Calculated properties

trirutile LiFe2F6 in No. 102, double counting: fixed, bands: pbesol, kelvin: 600 | PBEsol+DMFT at 600 K with a fixed double counting | percentage of magnetic-ion-derived states at the poorer edge of the DMFT gap E_g, reported as 0 if E_g is zero or set by a wide band 0.00 %
SrCuZn3 in No. 63 | r²SCAN | n(Cu 3d) per atom summed over filled states 9.8 | occupied Cu 3d band centre relative to E_F -3.10 eV | n(Zn 3d) per atom summed over filled states 10 | occupied Zn 3d band centre relative to E_F -7.44 eV
amorphous AlN, tellurium substitutional on aluminum (Te_Al), arithmetic mean over sites | HSE06 (remark: this method failed its lab check in oxides; a learned potential made the glass) | effective Hubbard U in charge state +2 0.28 eV | effective Hubbard U in charge state +1 1.87 eV
Ba2NbWN5 in No. 36 | r²SCAN | principal EFG component V_zz at the Nb site 8.03 ×10²¹ V/m² | (V_xx − V_yy)/V_zz at the Nb site 0.90 | magnitude of the Nb quadrupole coupling constant 62.1 MHz | highest Nb NQR frequency 9.64 MHz | principal EFG component V_zz at the W site -22.1 ×10²¹ V/m² | (V_xx − V_yy)/V_zz at the W site 0.52
CsEu(SO4)2 in No. 147 | r²SCAN | formation energy per atom -2.11 eV atom⁻¹
Ba3Ta4O12 in No. 229 | r2SCAN+SOC | mean density of states in a window of roughly ±0.4 eV centred on E_F 0.169 states/eV per atom
CrIn4 in No. 229 | RPA@r2SCAN | formation energy per atom 0.02 eV atom⁻¹
C7H7ClO4 in No. 2, at a pressure of 2 GPa | rVV10 | lowest optical phonon frequency at Γ (imaginary shown as negative) 51.98 cm^-1
Rb2TlPa3Se8 in No. 8 | r2SCAN+rVV10 | n(Rb 4p) per atom summed over filled states 6.0 | occupied Rb 4p band centre relative to E_F -11.70 eV | n(Tl 6s) per atom summed over filled states 1.9 | occupied Tl 6s band centre relative to E_F -5.73 eV | n(Tl 6p) per atom summed over filled states 1.0 | n(Pa 6d) per atom summed over filled states 2.5
InGa2N3 in No. 36, native nitrogen interstitial (N_i) | r2SCAN with HSE06 band edges (remark: further charges may be stable) | number of unpaired electrons per defect of charge +3 0.00 | number of unpaired electrons per defect of charge +2 1 | number of unpaired electrons per defect of charge +1 2 | number of unpaired electrons per defect of charge 0 1
C26H18F8N4O8 in No. 2 | HSE06 | theoretical E_gap 4.35 eV
VNi2Ga in No. 139, (100) face, 7.8 Å thick layer | HSE06 (remark: doubtful: it includes the strain energy of another functional's geometry) | surface energy per unit area 2.14 J/m²